Calculated properties

- magnesium zinc iron oxide (Mg6ZnFeO8) (Cmmm): r2SCAN+U electron density of states mass 0.35 m_e, effective density of conduction states at 300 K 5.2e+18 per cm³, distance to the next conduction band of its spin 0.52 eV, hole mass 36 m_e, hole density of states mass 16 m_e, effective density of valence states at 300 K 1.6e+21 per cm³
- post-perovskite Al2O3: DFT (r2SCAN) electron density of states mass 0.38 m_e, effective density of conduction states at 300 K 5.8e+18 per cm³, distance to the next conduction band 2.08 eV, hole mass 1.2 m_e, hole density of states mass 2.5 m_e, effective density of valence states at 300 K 9.9e+19 per cm³
- Si (C2/m): DFT (r2SCAN) electron density of states mass 0.53 m_e, effective density of conduction states at 300 K 9.8e+18 per cm³, distance to the next conduction band 0.95 eV, hole mass 0.29 m_e, hole density of states mass 0.29 m_e, effective density of valence states at 300 K 4e+18 per cm³ [measured: Si (diamond, Fd-3m): hole mass = 0.5 m_e (298 K)]
- K2TlCrCl8 (P2/m): r2SCAN+U+rVV10 electron density of states mass 1.1 m_e, effective density of conduction states at 300 K 2.7e+19 per cm³, distance to the next conduction band of its spin 2.21 eV, distance to the conduction bottom of the other spin 0.25 eV, hole mass 4.8 m_e, hole density of states mass 6.2 m_e
- Rb2B2S5 (Pnma): r2SCAN+rVV10 electron density of states mass 4.3 m_e, effective density of conduction states at 300 K 2.2e+20 per cm³, distance to the next conduction band 0.00 eV, hole mass 3.7 m_e, hole density of states mass 7.3 m_e, effective density of valence states at 300 K 4.9e+20 per cm³
- Dy2(CO3)3 (I2_13): DFT (r2SCAN) electron density of states mass 12 m_e, effective density of conduction states at 300 K 1.1e+21 per cm³, distance to the next conduction band 0.00 eV
- strontium tin oxide (Sr4Sn4O11) (Pm): DFT (r2SCAN) electron density of states mass 0.39 m_e, effective density of conduction states at 300 K 6.1e+18 per cm³, distance to the next conduction band 2.77 eV, hole mass 1.2 m_e, hole density of states mass 1.4 m_e, effective density of valence states at 300 K 4e+19 per cm³
- C15H7F3N2OS (P-1): r2SCAN+rVV10 electron density of states mass 6.4 m_e, effective density of conduction states at 300 K 4.1e+20 per cm³, distance to the next conduction band 0.14 eV, hole mass 7.1 m_e, hole density of states mass 12 m_e, effective density of valence states at 300 K 1e+21 per cm³
- lithium silver copper oxide (LiAgCu2O2) (Ibam): DFT (r2SCAN) electron density of states mass 1.7 m_e, effective density of conduction states at 300 K 5.4e+19 per cm³, distance to the next conduction band 0.04 eV, hole mass 1.4 m_e, hole density of states mass 2.4 m_e, effective density of valence states at 300 K 9.2e+19 per cm³
- thallium cadmium neptunium chloride (Tl2CdNpCl8) (P2/m): r2SCAN+rVV10 electron density of states mass 6.9 m_e, effective density of conduction states at 300 K 4.5e+20 per cm³, distance to the next conduction band of its spin 0.00 eV, distance to the conduction bottom of the other spin 0.57 eV, hole mass 2.2 m_e, hole density of states mass 1.5 m_e
- H2SO5 (Pbca): r2SCAN+rVV10 electron density of states mass 7.3 m_e, effective density of conduction states at 300 K 5e+20 per cm³, distance to the next conduction band 0.00 eV, hole mass 5.5 m_e, hole density of states mass 5.1 m_e, effective density of valence states at 300 K 2.9e+20 per cm³
- Ac2CoFeO6 (P4/mmm): r2SCAN+U electron density of states mass 6.4 m_e, effective density of conduction states at 300 K 4.1e+20 per cm³, distance to the next conduction band of its spin 0.04 eV, hole mass 0.91 m_e, hole density of states mass 2.7 m_e, effective density of valence states at 300 K 1.1e+20 per cm³